| Crystal | Space group | Method | Remark | Calculated smallest direct gap [eV] |
|---|---|---|---|---|
| In$_5$GaSb$_6$ | P$\bar{4}$m2 | B3PW91 | doubtful: the run may have ended in a false, metastable or unconverged electronic or spin state | 0.243 |